Simulation summary

Formula & Space group & Theory & Conventional cell volume (Z = 2) [Å³] & Volume per atom [Å³] \\
\hline
orthorhombic CaFe2O4 & Cmmm & r2SCAN+U & 166.0 & 11.86 \\